First-principles data

| formula | space group | functional | result |
|---|---|---|---|
| Na3Mg2CoO6 | C2/m | r2SCAN+U | number of electrons in occupied 3d states per Co atom 6.7; occupied Co 3d band centre relative to the VBM -4.50 eV; number of electrons in occupied 2p states per O atom 5.2; occupied O 2p band centre relative to the VBM -1.70 eV |
| C10H6Cl3NO2S | P-1 | r2SCAN+rVV10 | number of electrons in occupied 2p states per C atom 2.5; occupied C 2p band centre relative to the VBM -5.74 eV; number of electrons in occupied 1s states per H atom 0.7; occupied H 1s band centre relative to the VBM -5.63 eV; number of electrons in occupied 2p states per O atom 4.4; occupied O 2p band centre relative to the VBM -4.53 eV |